Computed values

Formula; Space group; Functional; Remark; Result
Hf3BiSi3BO16; P-4m2; r2SCAN+rVV10; -; "cell volume 253.0 Å³; number of atoms in the cell 24"
CsCl-type LiHg; Pm-3m; PET-MAD-S 1.6 (machine-learned potential); -; "cell volume 35.83 Å³; number of formula units Z 1; volume per atom 17.92 Å³"
CuS2; P-42_1m; r2SCAN+rVV10; -; "cell volume (6 atoms) 108.4 Å³; volume per atom 18.06 Å³"
AuCu2Pd6; Fmmm; r2SCAN; -; "cell volume 522.4 Å³; number of atoms in the cell 36; volume per atom 14.51 Å³"
ScCoSi; Pnma; r2SCAN; -; cell volume (Z = 8) 356.2 Å³
V24Bi7YO72; C2; r2SCAN; -; cell volume (208 atoms) 3168 Å³
cubic perovskite SnCaO3; -; PET-MAD-S 1.6 (machine-learned potential); -; "cell volume 64.89 Å³; number of formula units Z 1"
AgAuF6; P3; SevenNet-l3i5+D3(BJ) (machine-learned potential); doubtful: it relaxed to a cell whose proportions differ from the given one's by over 8%; "cell volume 364.2 Å³; number of formula units Z 3"
GaIn; Cmmm; PBEsol; -; "cell volume 86.95 Å³; number of atoms in the cell 4; volume per atom 21.74 Å³"
Cu2LuMg; P4/mmm; MACE-MPA-0 (machine-learned potential); -; "cell volume (4 atoms) 71.74 Å³; volume per atom 17.93 Å³"
Cu19O10; P2/m; r2SCAN+U+rVV10; -; "cell volume (29 atoms) 364.2 Å³; volume per atom 12.56 Å³"
SnGa3Co4; R-3m; r2SCAN; -; cell volume (hexagonal axes, Z = 3) 302.2 Å³